Pb4S2SeTe (Pm), neutral S-on-Se antisite, 32-atom cell, from the pure elements by SG4 (remark: doubtful: it includes the strain energy of another functional's geometry) → formation energy 0.16 eV
In4PtIrSc2 (Amm2), neutral scandium vacancy (next to 2 Pt), 24-atom host supercell, chemical potentials taken from the elemental phases by SCAN+rVV10 (remark: doubtful: it includes the strain energy of another functional's geometry) → formation energy 2.81 eV
CaLa2CBi (P4/mmm), neutral carbon vacancy, 30-atom host supercell, chemical potentials taken from the elemental phases by GGA-PBEsol → formation energy 0.56 eV
Sc4Pt2AgCu (R-3m), neutral Pt vacancy, 32-atom cell, from the pure elements by r²SCAN → formation energy 3.49 eV